Simulation summary

TiAl$_{2}$BaO$_{6}$ (space group P4/mmm, no. 123); r2SCAN; electron band mass 1.04 m_e